First-principles data

Formula; Symmetry; Case; Functional; Result
BCu2GaS4; I-4, No. 82; +4.5% [100] uniaxial strain; GGA-PBEsol; min. optical phonon freq. at Γ (imag. as negative) 80.05 cm-1
In3Al2P4Sb; R3m; -; r²SCAN; min. optical phonon freq. at Γ (imag. as negative) 32.48 cm-1
CaCs2F2H2; I4/mmm, No. 139; under 1 GPa pressure; GGA-PBEsol; "min. optical phonon freq. at Γ (imag. as negative) 53.12 cm-1; average ε_∞ 2.956; long-wavelength index of refraction (isotropic average) 1.719; linear birefringence (e-ray index minus o-ray index) -0.015"
Al6Ga3Hf2Zr; Fmmm, No. 69; under 2 GPa pressure; PET-OMat-S (machine-learned potential); min. optical phonon freq. at Γ (imag. as negative) 68.66 cm-1